DFT results

Q: What does r²SCAN give for orthorhombic Ba₂Ag₃Au (space group Fmmm)?
A: The interband part of Im ε(ω) at a photon energy of 0.5 eV is 25, the interband part of Im ε(ω) at a photon energy of 0.75 eV is 25, the interband part of Im ε(ω) at a photon energy of 1 eV is 14, the interband part of Im ε(ω) at a photon energy of 1.25 eV is 15, the interband part of Im ε(ω) at a photon energy of 1.5 eV is 20 and the interband part of Im ε(ω) at a photon energy of 2 eV is 11.

Q: What does r²SCAN+DMFT at 600 K with a fixed double counting give for Zr6MnRu3Ga2O2 (space group Imm2)?
A: The spectral weight on magnetic ions normalised to the total at the poorer edge of the DMFT energy gap, assigned 0 if there is no gap or a broad band sets it is 0.00 %.

Q: What does r²SCAN+rVV10 give for orthorhombic RbHTe (space group Amm2)?
A: The distance to the convex hull is 10 meV atom⁻¹, the cohesive energy is 2.57 eV atom⁻¹, the density is 3.79 g/cc and the heat of formation with spin-orbit effects included is -0.677 eV atom⁻¹.

Q: What does r²SCAN+U and HSE06 give for tetragonal MgFeCrO₄ (space group P4₁22)?
A: The maximum longitudinal piezoelectric stress coefficient is 0.00 C m⁻², the largest longitudinal piezoelectric charge coefficient is 0.0 pC/N, the largest shear piezoelectric strain coefficient is 0.3 pC/N, the magnitude of the hydrostatic piezoelectric coefficient dh is 0.0 pC/N, the longitudinal g_max is 0.0 mV m/N and the maximum piezoelectric coupling k² for the thickness mode is 0.0 %.

Q: What does r²SCAN+rVV10 give for UOBr3 (space group C2/m)?
A: The distance to the convex hull is 0.0 meV atom⁻¹, the cohesive energy is 4.69 eV atom⁻¹, the density is 5.84 g/cc and the heat of formation with spin-orbit effects included is -2.060 eV atom⁻¹.
As measured, UOBr3 (phase not stated) has a formation enthalpy of -954 kJ/mol (single crystal, 298 K).

Q: What does r²SCAN+rVV10 give for monoclinic Hg₂PBrCl (space group C2/m)?
A: The me* at 9° from the ab-plane normal is 0.28 m₀, the electron effective mass along [010] is 0.33 m₀ and the me* at 9° from a is 0.39 m₀.

Task: estimate the GGA-PBEsol result for orthorhombic TiGeO₄ (space group Cmmm) (remark: doubtful: two programs disagree under PBEsol).
Answer: εs 74.2

Task: estimate the r²SCAN result for monoclinic La₂AuGe₃ (space group C2/m).
Answer: CIE 1976 lightness 74, CIE a* 2, CIELAB yellow-blue coordinate b* -1 and CIELAB chroma 2

Q: What does r²SCAN give for trigonal Ba₃Pt₂Ag₂Zn₄ (space group P-3m1)?
A: The hyperbolic bandwidth is 0.00 eV and the average interband contribution to Im(ε) in the 800–2500 nm range is 26.

Task: estimate the r²SCAN result for tetragonal Y₃Au₂In (space group P4/mmm).
Answer: 5p orbital population per In atom (occupied states) 2.4 and barycentre of the filled part of the In 5p band referenced to the Fermi energy -2.14 eV

Task: estimate the r²SCAN shifted to the HSE06 gap result for cubic Rb₂CuRhCl₆ (space group Fm-3m).
Answer: static index of refraction (electronic only) 2.43, ε_inf 5.91, RI at 589 nm 3.07, direct absorption edge (α = 1 μm⁻¹) 2.34 eV, theoretical absorption onset energy minus bandgap 0.87 eV and direct absorption edge (α = 10 μm⁻¹) 2.42 eV

Task: estimate the r²SCAN+rVV10 result for Tl(0001) in contact with LaPO₄(001) (remark: this method failed a lab check: a work of adhesion's change between two substrates).
Answer: separation work 0.41 J/m2, work of adhesion (capped at twice the metal surface energy) 0.41 J/m2 and contact angle (CA) 97 degrees